Computed values

AlAsTe (Pca21) (at 300 K) was studied in r2SCAN, where its frequency at which the normalised accumulated lattice thermal conductivity for 100 nm crystallites reaches 50% equals 70 cm^-1 and its frequency at which the normalised accumulated lattice thermal conductivity for 100 nm crystallites reaches 90% equals 108 cm^-1.
Within r2SCAN, Ho₂S₃ (holmium(III) sulfide) (Pnma, #62) (at 300 K) is found to have a frequency at which the normalised accumulated lattice thermal conductivity for 100 nm crystallites reaches 50% of 65 cm^-1 and a frequency at which the normalised accumulated lattice thermal conductivity for 100 nm crystallites reaches 90% of 131 cm^-1.
Within r2SCAN, Cu₂InGaS₄ (I4̄2m, #121) (at 300 K) is found to have a frequency at which the normalised accumulated lattice thermal conductivity for 100 nm crystallites reaches 50% of 51 cm^-1 and a frequency at which the normalised accumulated lattice thermal conductivity for 100 nm crystallites reaches 90% of 111 cm^-1.
Within r²SCAN+rVV10, MgHg₂S₃ (Imm2, #44) (at 300 K) is found to have a frequency at which the normalised accumulated lattice thermal conductivity for 100 nm crystallites reaches 50% of 88 cm^-1 and a frequency at which the normalised accumulated lattice thermal conductivity for 100 nm crystallites reaches 90% of 167 cm^-1.
Within r2SCAN, BiAlTeO₆ (P312, #149) (at 600 K) is found to have a frequency at which the normalised accumulated lattice thermal conductivity for 100 nm crystallites reaches 50% of 98 cm^-1 and a frequency at which the normalised accumulated lattice thermal conductivity for 100 nm crystallites reaches 90% of 409 cm^-1.
SnSiO₃ (P2/c, #13) (at 600 K) was studied in r2SCAN, where its frequency at which the normalised accumulated lattice thermal conductivity for 100 nm crystallites reaches 50% equals 48 cm^-1 and its frequency at which the normalised accumulated lattice thermal conductivity for 100 nm crystallites reaches 90% equals 500 cm^-1.
K₄MnBr₆ (R3̄c, #167) (at 300 K) was studied in r²SCAN+U+rVV10, where its frequency at which the normalised accumulated lattice thermal conductivity for 100 nm crystallites reaches 50% equals 31 cm^-1 and its frequency at which the normalised accumulated lattice thermal conductivity for 100 nm crystallites reaches 90% equals 89 cm^-1.
Tb₃Cu₃Sb₄ (I4̄3d, #220) (at 300 K) was studied in r2SCAN, where its frequency at which the normalised accumulated lattice thermal conductivity for 100 nm crystallites reaches 50% equals 49 cm^-1 and its frequency at which the normalised accumulated lattice thermal conductivity for 100 nm crystallites reaches 90% equals 124 cm^-1.